DFT results

* H2Se4O9 (P1): r²SCAN+rVV10 unit cell volume 206.8 Å³, number of formula units Z 1
* Al₂GaB₃N₆ (P31m): LAK unit cell volume 101.8 Å³, number of atoms in the cell 12, volume per atom 8.480 Å³
* CsCo₃O₆ (P3̄1m): r²SCAN+U unit cell volume (Z = 1) 144.8 Å³
* BaMnPb₂ (I4/mmm): PET-OMat-S (machine-learned potential) (remark: not the ground state) unit cell volume 541.1 Å³, number of formula units Z 4
* thallium gallium diselenide (C2/c): r²SCAN+rVV10 unit cell volume (16 atoms) 451.5 Å³
* α-potassium bifluoride: HSE06 unit cell volume 221.8 Å³, number of formula units Z 4
* rubidium hydrosulfide (P2₁/m): r²SCAN+D3(BJ) unit cell volume (Z = 2) 154.3 Å³
* Sc4InGeC2 (P-6m2): SevenNet-l3i5 (machine-learned potential) unit cell volume (Z = 1) 141.9 Å³, volume per atom 17.73 Å³
* AgCuAl₂Te₄ (I4̄2m): r²SCAN unit cell volume (16 atoms) 463.4 Å³, volume per atom 28.96 Å³
* Sr₂ZrTiO₆ (I4/m): PBEsol unit cell volume 254.7 Å³, number of formula units Z 2
* Zr₄Fe₂Pt₂SbAs₃ (C2): r²SCAN unit cell volume 446.5 Å³, number of formula units Z 2
* Ca2ZnH6 (Fm-3m): r²SCAN unit cell volume 359.3 Å³, number of atoms in the cell 36